| crystal | space group | system | theory | result |
|---|---|---|---|---|
| tetragonal MgAg₂SnSe₄ | P4̄2m | in the MgAg₂SnS₄ lattice | r2SCAN | lowest optical phonon at the zone centre (negative if imaginary) -44.54 cm⁻¹ |
| hcp Ir | P63/mmc | +2.4% biaxial strain in the (11-20) plane | r2SCAN | lowest optical phonon at the zone centre (negative if imaginary) 108.5 cm⁻¹ |
| monoclinic NiSn₂P₃ | Cm | - | PET-OMat-S (machine-learned potential) | lowest optical phonon at the zone centre (negative if imaginary) 50.58 cm⁻¹ |
| tetragonal RhPt | P4/nmm | - | PBEsol | lowest optical phonon at the zone centre (negative if imaginary) 88.98 cm⁻¹; resistivity from phonons at 300 K (in the basal plane) 6.977 μΩ cm; resistivity from phonons at 300 K (along c) 8.891 μΩ cm; electron-phonon coupling constant λ 0.381; electrons' mean free path at 300 K 6.564 nm |
| cubic VW | Fd3̄m | +0.75% isotropic strain within the (111) plane | PBEsol | lowest optical phonon at the zone centre (negative if imaginary) 190.3 cm⁻¹ |
| orthorhombic Li₃BrI₂ | Imm2 | - | PBEsol | lowest optical phonon at the zone centre (negative if imaginary) 36.44 cm⁻¹; mean electronic relative permittivity 3.178; long-wavelength refractive index (mean over directions) 1.783 |
| rhombohedral Pd₃TeSe₅ | R3 | - | PBEsol | lowest optical phonon at the zone centre (negative if imaginary) 94.07 cm⁻¹ |
| CdPtH6 | R-3 | - | PBEsol | lowest optical phonon at the zone centre (negative if imaginary) -30.79 cm⁻¹ |
| nickel(II) orthosilicate spinel | - | +0.8% isotropic strain within the (110) plane | SevenNet-0 (machine-learned potential) | lowest optical phonon at the zone centre (negative if imaginary) 116.5 cm⁻¹ |
| NaAlSe2 | C2/c | +1.6% biaxial strain in the (001) plane, other dimensions held | HISS | lowest optical phonon at the zone centre (negative if imaginary) 59.25 cm⁻¹ |
| orthorhombic PdSbAs | Pmn2₁ | +0.8% isotropic strain within the (001) plane | r2SCAN | lowest optical phonon at the zone centre (negative if imaginary) 83.74 cm⁻¹ |
| ZrSn3Te8 | R-3m | - | rVV10 | lowest optical phonon at the zone centre (negative if imaginary) 20.90 cm⁻¹ |